tetragonal CeAlGe in I4_1md; DFT-PBEsol; volume of the unit cell: 259.0 Å³; number of formula units Z: 4; volume per atom: 21.58 Å³
tetragonal NaAg4F5 in I4/m; DFT-r2SCAN; unit cell volume: 274.2 Å³; number of formula units Z: 2; volume per atom: 13.71 Å³
tetragonal In2GaAsSb2 in P-4m2; DFT-r2SCAN; volume of the unit cell: 369.7 Å³; number of formula units Z: 2
Ge-I; PBE+SOC; conventional cell volume: 197.2 Å³; number of atoms in the cell: 8; volume per atom: 24.65 Å³
rhombohedral ScZr3N4 in R-3m; DFT-r2SCAN; unit cell volume (hexagonal axes): 285.4 Å³; number of atoms in the cell: 24
cubic Ir2BeSi in Fm-3m; DFT (LDA); volume of the unit cell: 185.0 Å³; number of formula units Z: 4
trigonal Ba3MnU2S9 in P-3m1; r2SCAN+rVV10; unit cell volume: 389.5 Å³; number of atoms in the cell: 15; volume per atom: 25.97 Å³
rhombohedral NaBiF4 in R-3m; PET-MAD-S 1.6 (machine-learned potential); volume of the conventional unit cell (hexagonal axes): 270.0 Å³; number of formula units Z: 3; volume per atom: 15.00 Å³
γ-TiH in P4_2/mmc; DFT-r2SCAN; volume of the unit cell (Z = 2): 39.56 Å³
tetragonal BaCaPd in P4/nmm; DFT-r2SCAN; unit cell volume: 198.4 Å³; number of atoms in the cell: 6
cubic TlPd3O4 in Fm-3m; DFT-r2SCAN; volume of the unit cell (64 atoms): 891.5 Å³; volume per atom: 13.93 Å³
hexagonal Mg2ZrZn6 in P6/mmm; BEEF-vdW; conventional cell volume: 157.4 Å³; number of formula units Z: 1; volume per atom: 17.49 Å³
tetragonal BaYTe2 in P4/mmm; LAK; cell volume (Z = 1): 150.8 Å³
tetragonal RuPt in P4/mmm; DFT-r2SCAN; conventional cell volume: 28.90 Å³; number of formula units Z: 1
tetragonal CrNi5 in P4/mmm; DFT-PBEsol; cell volume V (6 atoms): 62.73 Å³; volume per atom: 10.46 Å³
tetragonal Sn3S2Te in I4/mmm; DFT (LDA); volume of the unit cell: 307.9 Å³; number of atoms in the cell: 12
Na3WO3F3 in R3; PET-MAD-S 1.6 (machine-learned potential); volume of the conventional unit cell (hexagonal axes): 394.7 Å³; number of atoms in the cell: 30
Sr3FeNb2O9 in P-3m1; DFT-PBEsol; unit-cell volume (15 atoms): 190.0 Å³; volume per atom: 12.67 Å³
orthorhombic tridymite (SiO2) in C2221; rigid-ion Morse (force field); cell volume (24 atoms): 364.9 Å³
cubic Mg2Sc6BO in Fm-3m; SevenNet-0 (machine-learned potential); conventional cell volume: 792.4 Å³; number of formula units Z: 4; volume per atom: 19.81 Å³
monoclinic ZnGe in C2/m; DFT-r2SCAN (remark: doubtful: it relaxed to a cell whose proportions differ from the given one's by over 8%); cell volume: 154.6 Å³; number of formula units Z: 4
trigonal Sc2InN3 in P-3m1; DFT-PBEsol; unit cell volume: 69.72 Å³; number of atoms in the cell: 6
cubic Pb2AlBiO6 in Fm-3m; BLYP+D3(BJ); unit cell volume (Z = 4): 539.0 Å³
W2AgPt in Pmm2; DFT-r2SCAN; unit cell volume (4 atoms): 62.87 Å³
orthorhombic Hf4ZrCN4 in Imm2; PET-MAD-S 1.6 (machine-learned potential); unit-cell volume (Z = 2): 238.7 Å³
monoclinic LaPdGa in C2/m; DFT-PBEsol; unit cell volume: 254.6 Å³; number of atoms in the cell: 12
tetragonal TaW2Mo3 in P4/mmm; MS-B86bl; volume of the conventional unit cell (6 atoms): 95.66 Å³; volume per atom: 15.94 Å³
monoclinic Si4Ge3C in Pm; DFT-PBEsol; cell volume: 146.2 Å³; number of formula units Z: 1; volume per atom: 18.27 Å³
trigonal BaSi2 in P-3m1; DFT-r2SCAN; unit cell volume: 76.46 Å³; number of atoms in the cell: 3; volume per atom: 25.49 Å³
monoclinic SrCaI4 in P2/m; DFT (LDA); unit-cell volume: 232.7 Å³; number of atoms in the cell: 6; volume per atom: 38.78 Å³
Fe2CoPd in P-6m2; EAM (force field); volume of the conventional unit cell: 49.40 Å³; number of formula units Z: 1
spinel MnCr2O4; PET-OMat-S (machine-learned potential); conventional cell volume (56 atoms): 637.6 Å³